{"compound": "YNi2Al", "space_group": "R-3m, no. 166", "method": "r²SCAN", "V_zz at the Y nucleus [×10²¹ V/m²]": -8.00, "yttrium electric field gradient (EFG) asymmetry parameter": 0.00, "V_zz at the Ni nucleus [×10²¹ V/m²]": 4.72, "nickel electric field gradient (EFG) asymmetry parameter": 0.00, "Ni NQCC (absolute value) [MHz]": 18.5, "highest nuclear quadrupole resonance frequency of nickel [MHz]": 9.25}
{"compound": "MgCu5Ga2", "space_group": "P4/mmm, no. 123", "method": "r²SCAN", "N(E_F) [per eV per atom]": 0.24}
{"compound": "KPO2F2", "space_group": "Pnma, no. 62", "system": "electrons in the conduction band", "method": "HSE06 + spin-orbit coupling", "Seebeck coefficient α for a doping density of 1e+18/cm³ at 600 K [μV/K]": -508, "Seebeck coefficient α for a doping density of 1e+19/cm³ at 600 K [μV/K]": -312, "Seebeck coefficient α for a doping density of 1e+20/cm³ at 600 K [μV/K]": -134}
{"compound": "ScAg2In", "space_group": "Fm-3m, no. 225", "method": "r²SCAN", "reflectance trough wavelength [nm]": 520, "reflectivity at the bottom of the spectral dip [%]": 38}